Calculations on L12 Zn3Nb with HISS yield a unit-cell volume (Z = 1) of 59.85 Å³.
Calculations on orthorhombic Ta3AgO8 (Ibam, orthorhombic) with r²SCAN yield a unit-cell volume of 533.3 Å³, a number of atoms in the cell of 48 and a volume per atom of 11.11 Å³.
Calculations on tetragonal AlAgSe2 (P42/m, tetragonal) with GGA-PBEsol yield a unit-cell volume (Z = 2) of 224.6 Å³.
With Stillinger-Weber (force field), we obtain for wurtzite ZnTe (P63mc) a unit-cell volume of 113.6 Å³, a number of formula units Z of 2 and a volume per atom of 28.39 Å³.
With r²SCAN, we obtain for rhombohedral Ti30PaC31 (R-3, rhombohedral) a unit-cell volume (hexagonal axes) of 1931 Å³, a number of atoms in the cell of 186 and a volume per atom of 10.38 Å³.
With Stillinger-Weber (force field), we obtain for zinc-blende CdTe a unit-cell volume of 271.8 Å³ and a number of formula units Z of 4.
Calculations on hexagonal InScO2 (P63/mmc, hexagonal) with GGA-PBEsol yield a unit-cell volume (8 atoms) of 110.1 Å³.
With HSE, we obtain for Pt4Ni3PdAu4Al4 (I4mm) a unit-cell volume (32 atoms) of 459.2 Å³.